DFT results

With r2SCAN, we obtain for Sn₃ZnSr₃ (space group #12) an elastic constant C11 of 72.3 GPa, an elastic constant C12 of 23.6 GPa, an elastic constant C13 of 17.9 GPa, an elastic constant C22 of 71.5 GPa, an elastic constant C23 of 19.9 GPa and an elastic constant C33 of 83.4 GPa.
With r2SCAN, we obtain for IrNiY₃ (space group #12) an elastic constant C11 of 118 GPa, an elastic constant C12 of 66.6 GPa, an elastic constant C13 of 53.6 GPa, an elastic constant C22 of 103 GPa, an elastic constant C23 of 62.7 GPa and an elastic constant C33 of 88.7 GPa.